Sc5IrPt2 in Pbam by DFT-r2SCAN => energy above hull (E_hull) 43 meV per atom, crystal binding energy relative to isolated atoms 5.85 eV atom⁻¹, density of states at the Fermi level 0.65 per eV per atom, unrenormalized Sommerfeld coefficient γ_0 12.32 mJ/(mol K²), ρ 8.65 g/cm³, ΔE_f with SOC -1.012 eV atom⁻¹
MnRhTa₂ in P4/mmm by DFT-r2SCAN => energy above hull (E_hull) 129 meV per atom, crystal binding energy relative to isolated atoms 6.37 eV atom⁻¹, density of states at the Fermi level 0.64 per eV per atom, unrenormalized Sommerfeld coefficient γ_0 6.00 mJ/(mol K²), ρ 13.68 g/cm³, ΔE_f with SOC -0.229 eV atom⁻¹
Ba₂InSn₂ in C2/m by DFT-r2SCAN => energy above hull (E_hull) 34 meV per atom, crystal binding energy relative to isolated atoms 3.32 eV atom⁻¹, density of states at the Fermi level 0.17 per eV per atom, unrenormalized Sommerfeld coefficient γ_0 1.95 mJ/(mol K²), ρ 5.78 g/cm³, ΔE_f with SOC -0.729 eV atom⁻¹
AlNTi₂ MAX phase by DFT-r2SCAN => energy above hull (E_hull) 0.0 meV per atom, crystal binding energy relative to isolated atoms 5.73 eV atom⁻¹, density of states at the Fermi level 0.46 per eV per atom, unrenormalized Sommerfeld coefficient γ_0 4.32 mJ/(mol K²), ρ 4.35 g/cm³ [lab value: Sommerfeld coefficient = 5.92 mJ/(mol K²) (MAX phase, low-temperature heat capacity), density = 4.31 g/cm³ (ceramic)]
HfIr₄TiZn₂ in P4/mmm by DFT-r2SCAN => energy above hull (E_hull) 5 meV per atom, crystal binding energy relative to isolated atoms 6.11 eV atom⁻¹, density of states at the Fermi level 0.08 per eV per atom, unrenormalized Sommerfeld coefficient γ_0 1.52 mJ/(mol K²), ρ 15.87 g/cm³, ΔE_f with SOC -0.781 eV atom⁻¹
Y2GeSi in Pmc21 by DFT-r2SCAN => energy above hull (E_hull) 7 meV per atom, crystal binding energy relative to isolated atoms 5.13 eV atom⁻¹, density of states at the Fermi level 0.43 per eV per atom, unrenormalized Sommerfeld coefficient γ_0 4.04 mJ/(mol K²), ρ 5.21 g/cm³
GaPt₆Zn₅ in Immm by DFT-r2SCAN => energy above hull (E_hull) 4 meV per atom, crystal binding energy relative to isolated atoms 4.33 eV atom⁻¹, density of states at the Fermi level 0.18 per eV per atom, unrenormalized Sommerfeld coefficient γ_0 5.0 mJ/(mol K²), ρ 15.24 g/cm³, ΔE_f with SOC -0.608 eV atom⁻¹
AuGaHf₄N₂ in P6̄m2 by DFT-r2SCAN => energy above hull (E_hull) 65 meV per atom, crystal binding energy relative to isolated atoms 6.36 eV atom⁻¹, density of states at the Fermi level 0.31 per eV per atom, unrenormalized Sommerfeld coefficient γ_0 5.92 mJ/(mol K²), ρ 13.4 g/cm³, ΔE_f with SOC -1.211 eV atom⁻¹
Ta2NbBe9 in R-3m by DFT-r2SCAN => energy above hull (E_hull) 0.0 meV per atom, crystal binding energy relative to isolated atoms 4.98 eV atom⁻¹, density of states at the Fermi level 0.25 per eV per atom, unrenormalized Sommerfeld coefficient γ_0 7.1 mJ/(mol K²), ρ 7.11 g/cm³, ΔE_f with SOC -0.275 eV atom⁻¹
Ca2Ag4Ga3Sn in P-4m2 by DFT-r2SCAN => energy above hull (E_hull) 98 meV per atom, crystal binding energy relative to isolated atoms 3.02 eV atom⁻¹, density of states at the Fermi level 0.43 per eV per atom, unrenormalized Sommerfeld coefficient γ_0 10.1 mJ/(mol K²), ρ 6.48 g/cm³, ΔE_f with SOC -0.277 eV atom⁻¹
Ca₃IrZn₂ in Pnma by DFT-r2SCAN => energy above hull (E_hull) 0.0 meV per atom, crystal binding energy relative to isolated atoms 3.10 eV atom⁻¹, density of states at the Fermi level 0.56 per eV per atom, unrenormalized Sommerfeld coefficient γ_0 7.98 mJ/(mol K²), ρ 4.81 g/cm³, ΔE_f with SOC -0.367 eV atom⁻¹
GaGd₃N in Pm3̄m by DFT-r2SCAN => energy above hull (E_hull) 0.0 meV per atom, crystal binding energy relative to isolated atoms 4.95 eV atom⁻¹, density of states at the Fermi level 0.31 per eV per atom, unrenormalized Sommerfeld coefficient γ_0 3.65 mJ/(mol K²), ρ 8.33 g/cm³
Ag₂Au₃S₃ in C2 by r2SCAN+rVV10 => energy above hull (E_hull) 123 meV per atom, crystal binding energy relative to isolated atoms 3.36 eV atom⁻¹, density of states at the Fermi level 0.49 per eV per atom, unrenormalized Sommerfeld coefficient γ_0 9.36 mJ/(mol K²), ρ 8.55 g/cm³, ΔE_f with SOC 0.021 eV atom⁻¹
As₂IrMnSr in I4̄m2 by DFT-r2SCAN => energy above hull (E_hull) 98 meV per atom, crystal binding energy relative to isolated atoms 4.33 eV atom⁻¹, density of states at the Fermi level 0.44 per eV per atom, unrenormalized Sommerfeld coefficient γ_0 5.20 mJ/(mol K²), ρ 7.98 g/cm³, ΔE_f with SOC -0.749 eV atom⁻¹
ZrNiH3 in Cmcm by DFT-r2SCAN => energy above hull (E_hull) 0.0 meV per atom, crystal binding energy relative to isolated atoms 3.95 eV atom⁻¹, density of states at the Fermi level 0.25 per eV per atom, unrenormalized Sommerfeld coefficient γ_0 2.90 mJ/(mol K²), ρ 6.45 g/cm³
Ag₅Pd₂Pt in Pbam by DFT-r2SCAN => energy above hull (E_hull) 26 meV per atom, crystal binding energy relative to isolated atoms 3.58 eV atom⁻¹, density of states at the Fermi level 0.33 per eV per atom, unrenormalized Sommerfeld coefficient γ_0 6.24 mJ/(mol K²), ρ 12.05 g/cm³, ΔE_f with SOC -0.045 eV atom⁻¹
Sb₂SnZr₅ in I4/mcm by DFT-r2SCAN => energy above hull (E_hull) 17 meV per atom, crystal binding energy relative to isolated atoms 5.33 eV atom⁻¹, density of states at the Fermi level 0.78 per eV per atom, unrenormalized Sommerfeld coefficient γ_0 14.72 mJ/(mol K²), ρ 7.62 g/cm³, ΔE_f with SOC -0.735 eV atom⁻¹
HfNb2Fe9 in R-3m by DFT-r2SCAN => energy above hull (E_hull) 41 meV per atom, crystal binding energy relative to isolated atoms 5.14 eV atom⁻¹, density of states at the Fermi level 0.63 per eV per atom, unrenormalized Sommerfeld coefficient γ_0 17.9 mJ/(mol K²), ρ 8.87 g/cm³, ΔE_f with SOC -0.041 eV atom⁻¹
Cu₄RuSc₅ in P4/mmm by DFT-r2SCAN => energy above hull (E_hull) 2 meV per atom, crystal binding energy relative to isolated atoms 4.56 eV atom⁻¹, density of states at the Fermi level 0.65 per eV per atom, unrenormalized Sommerfeld coefficient γ_0 15.3 mJ/(mol K²), ρ 5.72 g/cm³
BaAg4Al6 in P-6m2 by DFT-r2SCAN => energy above hull (E_hull) 17 meV per atom, crystal binding energy relative to isolated atoms 3.35 eV atom⁻¹, density of states at the Fermi level 0.25 per eV per atom, unrenormalized Sommerfeld coefficient γ_0 6.5 mJ/(mol K²), ρ 5.70 g/cm³
BaGa₃In₄ in P4/mmm by DFT-r2SCAN => energy above hull (E_hull) 4 meV per atom, crystal binding energy relative to isolated atoms 2.84 eV atom⁻¹, density of states at the Fermi level 0.25 per eV per atom, unrenormalized Sommerfeld coefficient γ_0 4.72 mJ/(mol K²), ρ 6.53 g/cm³
Cd₂F₉K₃Li in P3̄m1 by DFT-r2SCAN => energy above hull (E_hull) 19 meV per atom, crystal binding energy relative to isolated atoms 3.56 eV atom⁻¹, density of states at the Fermi level 0.18 per eV per atom, unrenormalized Sommerfeld coefficient γ_0 6.3 mJ/(mol K²), ρ 3.87 g/cm³
AlCu₆Pd₁₂ in R3̄ by DFT-r2SCAN => energy above hull (E_hull) 33 meV per atom, crystal binding energy relative to isolated atoms 4.20 eV atom⁻¹, density of states at the Fermi level 0.63 per eV per atom, unrenormalized Sommerfeld coefficient γ_0 28.3 mJ/(mol K²), ρ 10.64 g/cm³
As₄NiPd₃TiZr₂ in Pm by DFT-r2SCAN => energy above hull (E_hull) 26 meV per atom, crystal binding energy relative to isolated atoms 4.89 eV atom⁻¹, density of states at the Fermi level 0.16 per eV per atom, unrenormalized Sommerfeld coefficient γ_0 4.2 mJ/(mol K²), ρ 7.92 g/cm³
KLi2Au2As2 in R-3m by DFT-r2SCAN => energy above hull (E_hull) 0.0 meV per atom, crystal binding energy relative to isolated atoms 2.98 eV atom⁻¹, density of states at the Fermi level 0.14 per eV per atom, unrenormalized Sommerfeld coefficient γ_0 2.31 mJ/(mol K²), ρ 6.75 g/cm³, ΔE_f with SOC -0.614 eV atom⁻¹
CuPPd₂ in Pnma by DFT-r2SCAN => energy above hull (E_hull) 28 meV per atom, crystal binding energy relative to isolated atoms 4.22 eV atom⁻¹, density of states at the Fermi level 0.36 per eV per atom, unrenormalized Sommerfeld coefficient γ_0 3.40 mJ/(mol K²), ρ 9.11 g/cm³
Ga₃Y in R3̄m by DFT-r2SCAN => energy above hull (E_hull) 22 meV per atom, crystal binding energy relative to isolated atoms 3.73 eV atom⁻¹, density of states at the Fermi level 0.27 per eV per atom, unrenormalized Sommerfeld coefficient γ_0 2.52 mJ/(mol K²), ρ 6.47 g/cm³
Ag₂Br₈NaTc in P2/m by r2SCAN+rVV10 => energy above hull (E_hull) 11 meV per atom, crystal binding energy relative to isolated atoms 2.85 eV atom⁻¹, density of states at the Fermi level 0.26 per eV per atom, unrenormalized Sommerfeld coefficient γ_0 7.2 mJ/(mol K²), ρ 4.94 g/cm³
Ge₂IrPtZn₄ in P6̄m2 by DFT-r2SCAN => energy above hull (E_hull) 54 meV per atom, crystal binding energy relative to isolated atoms 3.59 eV atom⁻¹, density of states at the Fermi level 0.17 per eV per atom, unrenormalized Sommerfeld coefficient γ_0 3.12 mJ/(mol K²), ρ 10.56 g/cm³, ΔE_f with SOC -0.275 eV atom⁻¹
Nb₄Ta₃Ti in P4/mmm by DFT-r2SCAN => energy above hull (E_hull) 33 meV per atom, crystal binding energy relative to isolated atoms 6.76 eV atom⁻¹, density of states at the Fermi level 1.47 per eV per atom, unrenormalized Sommerfeld coefficient γ_0 27.76 mJ/(mol K²), ρ 11.12 g/cm³, ΔE_f with SOC 0.026 eV atom⁻¹
Pd₃Zn₂Zr₃ in P6₃/mcm by DFT-r2SCAN => energy above hull (E_hull) 36 meV per atom, crystal binding energy relative to isolated atoms 4.62 eV atom⁻¹, density of states at the Fermi level 0.85 per eV per atom, unrenormalized Sommerfeld coefficient γ_0 16.08 mJ/(mol K²), ρ 8.49 g/cm³
FeSb₆Zn in C2/m by r2SCAN+rVV10 => energy above hull (E_hull) 108 meV per atom, crystal binding energy relative to isolated atoms 2.84 eV atom⁻¹, density of states at the Fermi level 0.48 per eV per atom, unrenormalized Sommerfeld coefficient γ_0 9.12 mJ/(mol K²), ρ 6.92 g/cm³, ΔE_f with SOC 0.087 eV atom⁻¹